Calculated properties

r²SCAN+rVV10 predicts that Nb2SeS3 [P3m1] has a reflectance at 450 nm of 37 %, a reflectance at 550 nm of 31 %, a reflectance at 633 nm of 31 % and a reflectance at 650 nm of 31 %. DFT (r2SCAN) predicts that Y2IrIn8 [P4/mmm] has a reflectance at 450 nm of 63 %, a reflectance at 550 nm of 63 %, a reflectance at 633 nm of 62 % and a reflectance at 650 nm of 62 %. DFT (r2SCAN) predicts that Pt6In2H [Fm-3m] has a reflectance at 450 nm of 61 %, a reflectance at 550 nm of 71 %, a reflectance at 633 nm of 70 % and a reflectance at 650 nm of 68 %. r²SCAN+rVV10 gives Th5Sb4As [R-3m] a reflectance at 450 nm of 38 %, a reflectance at 550 nm of 29 %, a reflectance at 633 nm of 24 % and a reflectance at 650 nm of 24 %.